When FeClO2 (#13) is calculated with r²SCAN+U shifted to the HSE06 gap, the refractive index in the long-wavelength limit is 2.57, the high-frequency dielectric constant is 6.59, the optical constant n at 589 nm is 2.90, the optical birefringence (λ → ∞) is 1.019, the Δn at 589 nm is 1.307 and the energy at which direct absorption first reaches 1 per micrometre is 2.29 eV. We ran r²SCAN+rVV10 on La4RhSe2S (P2/m) and found that its reflectance at 450 nm is 34 %, its reflectance at 550 nm is 24 %, its reflectance at 633 nm is 30 % and its reflectance at 650 nm is 31 %. When HfZr3C3N (#160) is calculated with DFT-r2SCAN, the average QTAIM atomic volume of Hf is 11.2 Å^3, the average QTAIM atomic volume of Zr is 11.4 Å^3, the average QTAIM atomic volume of C is 14.2 Å^3 and the average QTAIM atomic volume of N is 13.4 Å^3. When Ag3SeF8 (#21) is calculated with DFT-r2SCAN (remark: has imaginary modes; may be too low, without LO-TO splitting), the maximum phonon frequency is 508 cm-1.